First-principles data

compound	symmetry	functional	result
LiSiBO4	I-4	HSE06 hybrid DFT	unit cell volume (Z = 2) 132.0 Å³
trigonal ZnGaON	P3m1	r2SCAN meta-GGA	unit cell volume (Z = 1) 46.24 Å³
AuIn2Sn2	I4mm	DFT (PBEsol)	unit cell volume (Z = 2) 238.7 Å³; volume per atom 23.87 Å³
alpha-sodium aluminate	-	r2SCAN+D4	unit cell volume (hexagonal axes, Z = 3) 111.4 Å³
zirconium tin carbide MAX phase	-	PBE+D3	conventional cell volume 140.8 Å³; number of formula units Z 2
orthorhombic YBeScO4	Pnma	r2SCAN meta-GGA	cell volume (28 atoms) 329.8 Å³; volume per atom 11.78 Å³
orthorhombic InAl3As4	Amm2	GFN1-xTB (tight binding)	conventional cell volume 352.8 Å³; number of formula units Z 2; volume per atom 22.05 Å³
tetragonal VWO5	I4mm	SevenNet-l3i5 (machine-learned potential)	volume of the conventional unit cell (Z = 2) 246.4 Å³; volume per atom 17.60 Å³
monoclinic Rb2TlPaBr8	P2/m	r2SCAN+rVV10	unit cell volume 502.3 Å³; number of formula units Z 1
Sr2PtHg	R3m	PET-MAD-S 1.6 (machine-learned potential)	volume of the unit cell (hexagonal axes, 12 atoms) 437.3 Å³
rhombohedral MgHgSeS	R3m	r2SCAN meta-GGA	unit-cell volume (hexagonal axes) 312.1 Å³; number of formula units Z 3
TaNbMoP3	Amm2	DFT (PBEsol)	unit cell volume (Z = 2) 180.9 Å³